At the r2SCAN meta-GGA level, Ir2 La5 Pt2 (space group #64) shows a reflectivity at 450 nm of 48 %, a reflectivity at 550 nm of 50 %, a reflectivity at 633 nm of 56 % and a reflectivity at 650 nm of 56 %. According to r2SCAN meta-GGA, Ca3 Co4 P4 (space group #217) has a reflectivity at 450 nm of 48 %, a reflectivity at 550 nm of 47 %, a reflectivity at 633 nm of 47 % and a reflectivity at 650 nm of 47 %. According to r2SCAN meta-GGA, Ti3VAl2C2 (space group P3m1) has a reflectivity at 450 nm of 46 %, a reflectivity at 550 nm of 44 %, a reflectivity at 633 nm of 45 % and a reflectivity at 650 nm of 45 %. According to r2SCAN meta-GGA, Mg1 Pd2 Zn3 (space group #15) has a reflectivity at 450 nm of 48 %, a reflectivity at 550 nm of 58 %, a reflectivity at 633 nm of 70 % and a reflectivity at 650 nm of 71 %.